Calculations on Na2S4O6·2H2O (C2) with r²SCAN, of the electrons alone, at long wavelengths yield a refractive index of 1.593 and a Δn of 0.137.

Calculations on GaAlN2 (Cm) with HSE06@PBE yield a calculated direct band gap of 4.036 eV.

Calculations on CsCdSb (P213) with HSE06 yield a calculated bandgap energy of 1.1 eV.

Calculations on AlBN2 (P3m1) (ε = -2.25% along [1-100], all other strain components zero) with PBEsol yield a harmonic average of the effective mass of holes over crystal directions of 0.855 m_0, an energy difference ΔE with respect to the unstrained lattice of 6.132 meV per atom and a uniaxial normal stress (compression negative) of -10.78 GPa.

Calculations on the (001) surface of rutile MoO2 (P42/mnm) (7.9 Å film) with PBEsol yield an avg. NN distance rNN of 1.901 Å, a film thickness measured between the outermost atomic centers of 5.991 Å and a shortest interatomic distance d_min of 1.874 Å.

Calculations on RbP3O8 (P1) with r2SCAN yield an average volume per atom of 19 Å³/atom.

With r2SCAN, we obtain for CaYSe4 (P4mm) a transport spin polarization (negative if minority spins dominate) of 0.0 %, a smallest unscreened plasma frequency for any polarisation direction of 1.41 eV, a max. eigenvalue of the ωp tensor of 5.82 eV, a ρ × λ of 20.0 10⁻¹⁶ Ω m², a ρλ along the best axis of 14.7 10⁻¹⁶ Ω m² and a ρ × λ (worst-case axis) of 75.6 10⁻¹⁶ Ω m².

With r2SCAN, we obtain for neutral interstitial H in ordered Si0.5Ge0.5 (Cm) (Ge-rich environment, 32 atoms per supercell) an E_form of 1.7 eV.

With PBEsol, we obtain for ordered Sc0.5In0.5N (P-4m2) ((001) in-plane biaxial strain of -0.5%) a harmonic average of the effective mass of holes over crystal directions of 1.081 m_0, a polycrystalline shear modulus in the Voigt-Reuss-Hill approximation of 43.60 GPa, a VRH Young's modulus of 118.8 GPa, an elastic stiffness constant C11 of 235.2 GPa and an elastic stiffness constant C12 of 75.89 GPa.

With r2SCAN, we obtain for SrMgVN3 (P21) a mass density of 3.96 g/cc, a formation energy with respect to competing phases of 30 meV per atom and a cohesive energy of 4.98 eV/atom.

Calculations on PbGeSeTe (R3m) with LDA yield a wavenumber of the lowest-lying optical phonon at the Brillouin zone centre (negative if imaginary) of 56.60 1/cm.

With HSE06, we obtain for CdInCl3 (Pm-3m) a calculated Eg (direct) of 4.31 eV.